Calculations on C2H6NI2 [P-1] with r2SCAN+rVV10 yield an energy separation between the two highest valence bands of 0.30 eV.
With r2SCAN+rVV10, we obtain for Ba5Sb2OSe [P4/mmm] an energy separation between the two highest valence bands of 0.00 eV.
With r2SCAN+rVV10, we obtain for SrYCuTeSe2 [Cmcm] an energy separation between the two highest valence bands of 0.09 eV.
Calculations on cotunnite-type strontium hydride with r2SCAN yield an energy separation between the two highest valence bands of 0.19 eV.
Calculations on Sr5Ge2Te2 [Cmce] with r2SCAN+rVV10 yield an energy separation between the two highest valence bands of 0.00 eV.
With r2SCAN+rVV10, we obtain for C13H14N4O5 [P-1] an energy separation between the two highest valence bands of 0.01 eV.
With r2SCAN+rVV10, we obtain for Na2AgAsSe4 [I-4] an energy separation between the two highest valence bands of 0.46 eV.
Calculations on C15H10N2OS [P-1] with r2SCAN+rVV10 yield an energy separation between the two highest valence bands of 0.09 eV.
Calculations on KAl3Ge2O9 [P6_3/mmc] with r2SCAN yield an energy separation between the two highest valence bands of 0.00 eV.
With r2SCAN, we obtain for CsRb2AsF6 [P2_1/c] an energy separation between the two highest valence bands of 0.00 eV.
With r2SCAN, we obtain for InAlF4 (indium aluminum fluoride) [I4/mcm] an energy separation between the two highest valence bands of 0.73 eV.
With r2SCAN+rVV10, we obtain for Ge2SiS4 [P21/c] an energy separation between the two highest valence bands of 0.00 eV.
Calculations on V4Co5As5 (vanadium cobalt arsenide) [I-4] with r2SCAN yield an energy separation between the two highest valence bands of 0.00 eV.
Calculations on BaPb4S5 (barium lead sulfide) [Immm] with r2SCAN+rVV10 yield an energy separation between the two highest valence bands of 0.38 eV.
Calculations on AlP3O9 [P-3c1] with r2SCAN yield an energy separation between the two highest valence bands of 0.00 eV.
With r2SCAN, we obtain for ThHfN2Te [P21/m] an energy separation between the two highest valence bands of 0.44 eV.
Calculations on Y2ZrS5 (yttrium zirconium sulfide) [Cmcm] with r2SCAN+rVV10 yield an energy separation between the two highest valence bands of 0.58 eV.
Calculations on C14H9BrO3S [P2_1] with r2SCAN+rVV10 yield an energy separation between the two highest valence bands of 0.00 eV.
Calculations on C2H4K2N8O2 [P2_1/c] with r2SCAN+rVV10 yield an energy separation between the two highest valence bands of 0.00 eV.
With r2SCAN+rVV10, we obtain for C4H3KO4 [Pbcm] an energy separation between the two highest valence bands of 0.00 eV.
Calculations on TlErIn2Br6 (thallium erbium indium bromide) [R3] with r2SCAN+rVV10 yield an energy separation between the two highest valence bands of 0.07 eV.
Calculations on C6H13Cl2NO2PtS [P-1] with r2SCAN+rVV10 yield an energy separation between the two highest valence bands of 0.00 eV.
Calculations on RbTlBe2F8 [C2/m] with r2SCAN yield an energy separation between the two highest valence bands of 0.00 eV.
Calculations on C8H10Br2N6Zn [P-1] with r2SCAN+rVV10 yield an energy separation between the two highest valence bands of 0.01 eV.
Calculations on TlAg2YBr6 (thallium silver yttrium bromide) [R3] with r2SCAN+rVV10 yield an energy separation between the two highest valence bands of 0.00 eV.
With r2SCAN+rVV10, we obtain for Ba2Ca2BiSbS [I4mm] an energy separation between the two highest valence bands of 0.00 eV.
With r2SCAN, we obtain for lanthanum disulfide (LaS2) [Pnma] an energy separation between the two highest valence bands of 0.00 eV.
Calculations on KPb2BiCl8 (potassium lead bismuth chloride) [P2/m] with r2SCAN+rVV10 yield an energy separation between the two highest valence bands of 0.58 eV.
With r2SCAN, we obtain for BaSrYNbO6 [P-1] an energy separation between the two highest valence bands of 0.00 eV.
With r2SCAN+rVV10, we obtain for C4H7InO5 [Cmcm] an energy separation between the two highest valence bands of 0.02 eV.
Calculations on LaYTe3 [Pnma] with r2SCAN+rVV10 yield an energy separation between the two highest valence bands of 0.00 eV.
Calculations on C14H10O2 [P-1] with r2SCAN+rVV10 yield an energy separation between the two highest valence bands of 0.12 eV.